{"formula": "TaFe5", "sg": "Cmmm, no. 65", "xc": "r2SCAN meta-GGA", "energy above the convex hull [meV atom⁻¹]": 49, "cohesive energy [eV per atom]": 5.21, "Fermi-level density of states [per eV per atom]": 0.50, "unenhanced Sommerfeld coefficient γ [mJ/(mol K²)]": 7.02, "ρ [g/cm3]": 10.15, "DFT+SOC formation energy [eV per atom]": 0.002}
{"formula": "Zr2FeCo6", "sg": "C2/m, no. 12", "xc": "r2SCAN meta-GGA", "energy above the convex hull [meV atom⁻¹]": 73, "cohesive energy [eV per atom]": 5.09, "Fermi-level density of states [per eV per atom]": 0.80, "unenhanced Sommerfeld coefficient γ [mJ/(mol K²)]": 17.10, "ρ [g/cm3]": 8.26}
{"formula": "La2Au4ZnAl3", "sg": "P-4m2, no. 115", "xc": "r2SCAN meta-GGA", "energy above the convex hull [meV atom⁻¹]": 7, "cohesive energy [eV per atom]": 4.15, "Fermi-level density of states [per eV per atom]": 0.58, "unenhanced Sommerfeld coefficient γ [mJ/(mol K²)]": 13.6, "ρ [g/cm3]": 9.68, "DFT+SOC formation energy [eV per atom]": -0.802}
{"formula": "Bi12GaO20", "sg": "I23, no. 197", "xc": "r2SCAN meta-GGA", "energy above the convex hull [meV atom⁻¹]": 23, "cohesive energy [eV per atom]": 3.95, "Fermi-level density of states [per eV per atom]": 0.38, "unenhanced Sommerfeld coefficient γ [mJ/(mol K²)]": 29.4, "ρ [g/cm3]": 9.27, "DFT+SOC formation energy [eV per atom]": -1.153}
{"formula": "HfTi3C2As2", "sg": "P3m1, no. 156", "xc": "r2SCAN meta-GGA", "energy above the convex hull [meV atom⁻¹]": 39, "cohesive energy [eV per atom]": 6.18, "Fermi-level density of states [per eV per atom]": 0.68, "unenhanced Sommerfeld coefficient γ [mJ/(mol K²)]": 12.72, "ρ [g/cm3]": 7.39, "DFT+SOC formation energy [eV per atom]": -1.011}
{"formula": "CsPdPaSe3", "sg": "P21/m", "xc": "r2SCAN+rVV10", "energy above the convex hull [meV atom⁻¹]": 30, "cohesive energy [eV per atom]": 4.72, "Fermi-level density of states [per eV per atom]": 0.40, "unenhanced Sommerfeld coefficient γ [mJ/(mol K²)]": 5.70, "ρ [g/cm3]": 6.60, "DFT+SOC formation energy [eV per atom]": -1.370}
{"formula": "Ti5P3", "sg": "P6_3/mcm, no. 193", "xc": "r2SCAN meta-GGA", "energy above the convex hull [meV atom⁻¹]": 33, "cohesive energy [eV per atom]": 5.40, "Fermi-level density of states [per eV per atom]": 0.87, "unenhanced Sommerfeld coefficient γ [mJ/(mol K²)]": 16.40, "ρ [g/cm3]": 4.77, "observed": "density 4.69 g/cm³ (crystal or theoretical maximum density)"}
{"formula": "DyAgSn", "sg": "P63mc", "xc": "r2SCAN meta-GGA", "S_vib(50 K) [J/(mol K)]": 19.8, "S_vib(100 K) [J/(mol K)]": 54.6, "S_vib(200 K) [J/(mol K)]": 100.8, "S_vib(298 K) [J/(mol K)]": 129.3, "S_vib(600 K) [J/(mol K)]": 180.9, "S_vib(1000 K) [J/(mol K)]": 219.0}
{"formula": "Hf2Zr3P2Te4", "sg": "R-3m, no. 166", "xc": "r2SCAN+rVV10", "energy above the convex hull [meV atom⁻¹]": 19, "cohesive energy [eV per atom]": 5.63, "Fermi-level density of states [per eV per atom]": 0.25, "unenhanced Sommerfeld coefficient γ [mJ/(mol K²)]": 6.6, "ρ [g/cm3]": 7.79, "DFT+SOC formation energy [eV per atom]": -1.223}
{"formula": "AgGe2As3", "sg": "Cc, no. 9", "xc": "r2SCAN meta-GGA", "energy above the convex hull [meV atom⁻¹]": 73, "cohesive energy [eV per atom]": 3.19, "Fermi-level density of states [per eV per atom]": 0.05, "unenhanced Sommerfeld coefficient γ [mJ/(mol K²)]": 0.72, "ρ [g/cm3]": 5.53}
{"formula": "Ca2Zn4Ga3Ge", "sg": "P-4m2, no. 115", "xc": "r2SCAN meta-GGA", "energy above the convex hull [meV atom⁻¹]": 48, "cohesive energy [eV per atom]": 2.62, "Fermi-level density of states [per eV per atom]": 0.32, "unenhanced Sommerfeld coefficient γ [mJ/(mol K²)]": 7.6, "ρ [g/cm3]": 5.47}
{"formula": "amorphous Ti51Hf26Nb18Al5", "xc": "r2SCAN meta-GGA", "remark": "a learned potential made the glass; some cells are partly ordered", "vibrational entropy (300 K) [k_B per atom]": 4.31, "zero-point energy [meV atom⁻¹]": 29.6}